{"formula": "Y3Pd7Ge2", "sg": "I4/mmm, #139", "xc": "r2SCAN", "Y-4d N(E_F) per eV per Y atom": 0.67, "Pd-4d N(E_F) per eV per Pd atom": 0.26, "Ge-4s N(E_F) per eV per Ge atom": 0.028, "Ge-4p N(E_F) per eV per Ge atom": 0.61}
{"formula": "Ga3Sn2", "sg": "R-3m, #166", "xc": "r2SCAN", "Ga-4s N(E_F) per eV per Ga atom": 0.078, "Ga-4p N(E_F) per eV per Ga atom": 0.32, "Sn-5s N(E_F) per eV per Sn atom": 0.061, "Sn-5p N(E_F) per eV per Sn atom": 0.46}
{"formula": "La2Zn2Ga", "sg": "C2/m, #12", "xc": "r2SCAN", "La-5d N(E_F) per eV per La atom": 1.06, "La-4f N(E_F) per eV per La atom": 0.11, "Zn-3d N(E_F) per eV per Zn atom": 0.012, "Ga-4s N(E_F) per eV per Ga atom": 0.022, "Ga-4p N(E_F) per eV per Ga atom": 0.45}
{"formula": "Mg8Pt4B", "sg": "Fd-3m, #227", "xc": "r2SCAN", "Pt-5d N(E_F) per eV per Pt atom": 0.10, "B-2p N(E_F) per eV per B atom": 0.24}
{"formula": "V2S3", "sg": "P-1", "xc": "r2SCAN", "V-3d N(E_F) per eV per V atom": 0.35, "S-3p N(E_F) per eV per S atom": 0.099}
{"formula": "Ta2VRh", "sg": "Ama2, #40", "xc": "r2SCAN", "Ta-5d N(E_F) per eV per Ta atom": 0.32, "V-3d N(E_F) per eV per V atom": 0.76, "Rh-4d N(E_F) per eV per Rh atom": 0.28}
{"formula": "Ni3GaTe2", "sg": "P63/mmc, #194", "xc": "r2SCAN+rVV10", "Ni-3d N(E_F) per eV per Ni atom": 0.73, "Ga-4s N(E_F) per eV per Ga atom": 0.058, "Ga-4p N(E_F) per eV per Ga atom": 0.16, "Te-5s N(E_F) per eV per Te atom": 0.017, "Te-5p N(E_F) per eV per Te atom": 0.55}
{"formula": "VCuZn", "sg": "Cmme, #67", "xc": "r2SCAN", "V-3d N(E_F) per eV per V atom": 0.95, "Cu-3d N(E_F) per eV per Cu atom": 0.17, "Zn-3d N(E_F) per eV per Zn atom": 0.008}
{"formula": "Sc3PtGe3", "sg": "C2/m, #12", "xc": "r2SCAN", "Sc-3d N(E_F) per eV per Sc atom": 0.62, "Pt-5d N(E_F) per eV per Pt atom": 0.20, "Ge-4s N(E_F) per eV per Ge atom": 0.010, "Ge-4p N(E_F) per eV per Ge atom": 0.22}
{"formula": "ThTe", "sg": "Pm-3m, #221", "xc": "r2SCAN+rVV10", "Th-6d N(E_F) per eV per Th atom": 0.47, "Th-5f N(E_F) per eV per Th atom": 0.23, "Te-5s N(E_F) per eV per Te atom": 0.002, "Te-5p N(E_F) per eV per Te atom": 0.023}
{"formula": "VRhIr4", "sg": "Cmmm, #65", "xc": "r2SCAN", "V-3d N(E_F) per eV per V atom": 0.49, "Rh-4d N(E_F) per eV per Rh atom": 0.55, "Ir-5d N(E_F) per eV per Ir atom": 0.64}
{"formula": "Fe3Ni6Rh", "sg": "P21/m, #11", "xc": "r2SCAN", "Fe-3d N(E_F) per eV per Fe atom": 0.65, "Ni-3d N(E_F) per eV per Ni atom": 0.53, "Rh-4d N(E_F) per eV per Rh atom": 0.65}
{"formula": "Ca2Rh3GaSi4", "sg": "P-4m2, #115", "xc": "r2SCAN", "Ca-3d N(E_F) per eV per Ca atom": 0.38, "Rh-4d N(E_F) per eV per Rh atom": 0.59, "Ga-4s N(E_F) per eV per Ga atom": 0.036, "Ga-4p N(E_F) per eV per Ga atom": 0.18, "Si-3p N(E_F) per eV per Si atom": 0.46}
{"formula": "ScMgCu2", "sg": "Fm-3m, #225", "xc": "r2SCAN", "Sc-3d N(E_F) per eV per Sc atom": 1.20, "Cu-3d N(E_F) per eV per Cu atom": 0.10}
{"formula": "CaCoGa3", "sg": "I4mm, #107", "xc": "r2SCAN", "Ca-3d N(E_F) per eV per Ca atom": 0.37, "Co-3d N(E_F) per eV per Co atom": 1.28, "Ga-4s N(E_F) per eV per Ga atom": 0.042, "Ga-4p N(E_F) per eV per Ga atom": 0.35}
{"formula": "ordered Y3GeSe1.5S0.5", "sg": "C2/m, #12", "xc": "r2SCAN", "Y-4d N(E_F) per eV per Y atom": 0.44, "Ge-4s N(E_F) per eV per Ge atom": 0.002, "Ge-4p N(E_F) per eV per Ge atom": 0.10, "Se-4p N(E_F) per eV per Se atom": 0.058, "S-3p N(E_F) per eV per S atom": 0.045}